DFT results

Crystal; Symmetry; Functional; Result
α-zinc diphosphide; -; r²SCAN; "band gap's slope at 300 K -0.34 meV/K; band gap's zero point shift -79 meV; band gap's shift at 300 K -142 meV; band gap's change from 0 to 300 K -63 meV; mean electronic permittivity 9.00"
Ti2TcO6(001) surface; P2/m, monoclinic; r²SCAN; surface energy 0.96 J/m²